Computed values

Within DFT-HSE06, the complex formed by a silicon substitutional and an aluminum substitutional in cubic carbon (C) (Fd-3m) is found to have a metastable transition level above valence band (-1/-2) of 5.26 eV, a metastable transition level below conduction band (-1/-2) of 0.04 eV, a metastable transition level above valence band (-2/-3) of 5.24 eV and a metastable transition level below conduction band (-2/-3) of 0.07 eV.
Within DFT-r2SCAN, a (001)-oriented CaBe2Ge2-type LaPt2Ge2 surface (terminated by La over Pt) is found to have a work function of 2.43 eV.
orthorhombic S3 Y1 Yb1 (Cmcm) was studied in r2SCAN shifted to the HSE06 gap, where its computed onset above band gap equals 0.09 eV, its onset of direct absorption at 10 per μm equals 1.83 eV, its direct absorption at 589 nm equals 59 per μm and its efficiency of an ideal solar cell 0.5 μm thick by direct absorption equals 26.9 %.
Within DFT-r2SCAN, Nb3Ru4Cu (I4/mmm) is found to have a resistivity times mean free path along worst axis of 30.1 ×10⁻¹⁶ Ω m².
Within r2SCAN+rVV10, P63/mmc Tc(10-10) on C2/m Al2O3(100) (remark: this method failed a lab check: work of separation) is found to have a work of separation of 1.19 J/m².
CuAu-ordered GaAs0.5Sb0.5 (P-4m2) was studied in PET-OMAD-S (machine-learned potential), where its volume equals 25.5 Å³ per atom.
Within DFT-r2SCAN, rhombohedral Fe3 Mn1 Nb2 (R-3m) is found to have an electrons per atom (filled shells, Nb 4d) of 4.4, a band centre from the Fermi level (filled shells, Nb 4d) of -2.24 eV, an electrons per atom (filled shells, Mn 3d) of 5.7, a band centre from the Fermi level (filled shells, Mn 3d) of -2.59 eV, an electrons per atom (filled shells, Fe 3d) of 6.7 and a band centre from the Fermi level (filled shells, Fe 3d) of -2.74 eV.
Within HSE12s, cubic Co2 Mn1 Sn1 (Fm-3m) is found to have a density of states within about 0.4 eV of the Fermi level of 0.502 states/eV per atom, a spin polarisation near the Fermi level of -59.90 % and a largest spin moment on one atom of 4.041 μB. Measurements on it find an ordered moment of 3.6 μB (L2_1, for Mn).
Within DFT-HSE06, Ruddlesden-Popper barium orthostannate (-1% uniaxial strain along [110]) is found to have a computed smallest direct gap of 4.801 eV, a median energy of the optical transitions of 10.59 eV, an energy relative to the unstrained cell of 0.921 meV/atom and a uniaxial stress, positive in tension of -1.621 GPa.
Substitutional nitrogen on the oxygen site in orthorhombic Mg1 O6 Pd1 Pt2 (Cmmm) (site 8p at 0.21 0.37 0) was studied in DFT-HSE06, where its transition level above valence band (0/-1) equals 1.17 eV and its transition level below conduction band (0/-1) equals 1.00 eV.
orthorhombic Cs1 O6 Sb1 Te1 (Imma) was studied in r2SCAN shifted to the HSE06 gap, where its refractive index at long wavelengths equals 1.86, its electronic permittivity equals 3.45, its refractive index at 589 nm equals 1.89, its birefringence at long wavelengths equals 0.015, its birefringence at 589 nm equals 0.015 and its Abbe number equals 29.
Within DFT-PBEsol, hexagonal Ir1 Sb2 Sc3 Zr3 (P-62m) is found to have a bulk modulus of 101 GPa.
Substitutional chlorine on the oxygen site in ferroelectric lithium tantalate (in the growth that favours it most) was studied in r2SCAN with HSE06 band edges (remark: further charges may be stable), where its formation energy with Fermi level in mid gap equals 0.55 eV.
Within r2SCAN with HSE06 band edges, As on P's site in ZnP4 (P41212) (site 8b at 0.01 0.9 0.13, in the growth that favours it most) is found to have a formation energy with Fermi level at valence band top (charge 0) of 0.22 eV.
R-3m NaLuS2(0001) on R-3m RbDyO2(0001), fit 2 was studied in r2SCAN+rVV10, where its work of separation equals 1.16 J/m², its shortest distance across equals 2.28 Å and its interface dipole equals 2.27 eV.
Within DFT-PBEsol, tetragonal Be1 Cu2 Sn1 Te4 (I-4) (-2.4% uniaxial strain along [100]) is found to have a lowest optical phonon at the zone centre (negative if imaginary) of 54.83 cm⁻¹.